Computed values

TmPt2Sn [P63/mmc] / r2SCAN / shortest Pt–Sn distance: 2.72 Å / shortest Tm–Pt distance: 2.97 Å
As3GeLa6P2 [C2/m, #12] / r2SCAN+rVV10 / shortest La–P distance: 3.02 Å / shortest La–As distance: 3.04 Å / shortest La–Ge distance: 3.10 Å
Ca3N2Sn2 [I4/mmm, #139] / r2SCAN / shortest Sn–N distance: 2.06 Å / shortest Ca–N distance: 2.38 Å / shortest Ca–Sn distance: 3.30 Å
Ca3Cu4O12Ra2Tl2 [I4/mmm, #139] / r2SCAN+U / shortest Cu–O distance: 1.93 Å / shortest Tl–O distance: 1.98 Å / shortest Ca–O distance: 2.47 Å / shortest Ra–O distance: 2.80 Å
As3Cu5Sr [Cmcm, #63] / r2SCAN / shortest Cu–As distance: 2.40 Å / minimum Cu–Cu interatomic distance: 2.47 Å / shortest Sr–As distance: 3.18 Å
AlCl4Cu [Pna21, #33] / r2SCAN+rVV10 / shortest Al–Cl distance: 2.15 Å / shortest Cu–Cl distance: 2.29 Å
Zr2NiAl [P-1] / r2SCAN / shortest Ni–Al distance: 2.45 Å / shortest Zr–Ni distance: 2.59 Å
InMg2Sc3 [P4/mmm, #123] / r2SCAN / shortest Sc–In distance: 3.09 Å / shortest Sc–Mg distance: 3.10 Å
Co2Ni5Pt2 [C2/m, #12] / r2SCAN / shortest Co–Ni distance: 2.43 Å / minimum Ni–Ni interatomic distance: 2.50 Å / shortest Ni–Pt distance: 2.52 Å
Na4PdS8Ti3 [Pm, #6] / r2SCAN / shortest Ti–S distance: 2.41 Å / shortest Pd–S distance: 2.50 Å / shortest Na–S distance: 2.76 Å
MnPd4Ti [C2/m, #12] / r2SCAN / shortest Ti–Pd distance: 2.67 Å / shortest Mn–Pd distance: 2.68 Å
ZrNiIn [Pmma] / r2SCAN / minimum Ni–Ni interatomic distance: 2.49 Å / shortest Ni–In distance: 2.61 Å / shortest Zr–Ni distance: 2.68 Å
AgBiO8W2 [C2/m, #12] / r2SCAN / shortest W–O distance: 1.77 Å / shortest Ag–O distance: 2.26 Å / shortest Bi–O distance: 2.29 Å
K2O9Si4 wadeite / r2SCAN / shortest Si–O distance: 1.60 Å / shortest K–O distance: 2.78 Å
AgKO8Ru2 [C2/m, #12] / r2SCAN / shortest Ru–O distance: 1.72 Å / shortest Ag–O distance: 2.26 Å / shortest K–O distance: 2.64 Å
La3MoO6 [R-3, #148] / r2SCAN+U / shortest Mo–O distance: 2.15 Å / shortest La–O distance: 2.37 Å
HfInIrO6 [P42nm, #102] / r2SCAN / shortest Ir–O distance: 1.92 Å / shortest Hf–O distance: 2.07 Å / shortest In–O distance: 2.12 Å
Al2Gd3Ni6 [Im-3m, #229] / r2SCAN / shortest Ni–Al distance: 2.46 Å / shortest Gd–Ni distance: 2.80 Å
Ag4InP10 [R3m, #160] / r2SCAN / minimum P–P interatomic distance: 2.19 Å / shortest Ag–P distance: 2.45 Å / shortest In–P distance: 2.69 Å
AgLa2Ru [P4/mmm, #123] / r2SCAN / shortest La–Ru distance: 3.06 Å / shortest La–Ag distance: 3.35 Å
C16H18N2O [P-1, #2] / r2SCAN+rVV10 / shortest H–N distance: 1.03 Å / shortest C–H distance: 1.08 Å / shortest C–O distance: 1.24 Å / shortest C–N distance: 1.34 Å / minimum C–C interatomic distance: 1.37 Å
AmO4Rb4 [C2/m, #12] / r2SCAN+rVV10 / shortest Am–O distance: 2.06 Å / shortest Rb–O distance: 2.64 Å
Cu2ZrTe2Se [C2/m] / r2SCAN / shortest Cu–Se distance: 2.45 Å / shortest Zr–Se distance: 2.54 Å / shortest Cu–Te distance: 2.57 Å